Calculated properties

Pa3Te [Pm-3m] / PBEsol with the coupling to phonons / Sommerfeld coefficient: 12.14 mJ/(mol K²)
LaIrP [I41md] / PBEsol with the coupling to phonons / Sommerfeld coefficient: 7.23 mJ/(mol K²)
Sc3BN [P3m1] / PBEsol with the coupling to phonons / Sommerfeld coefficient: 5.21 mJ/(mol K²)
LaPdIn2 [Cmcm] / PBEsol with the coupling to phonons / Sommerfeld coefficient: 17.17 mJ/(mol K²)
PtAg4AlO2 [P-3m1] / PBEsol with the coupling to phonons / Sommerfeld coefficient: 4.48 mJ/(mol K²)
Ti2CBr2 [P-3m1] / PBEsol with the coupling to phonons / Sommerfeld coefficient: 3.20 mJ/(mol K²)
LuScS2 [I41/amd] / PBEsol with the coupling to phonons / Sommerfeld coefficient: 8.07 mJ/(mol K²)
NaAu4Hg [F-43m] / PBEsol with the coupling to phonons / Sommerfeld coefficient: 4.32 mJ/(mol K²)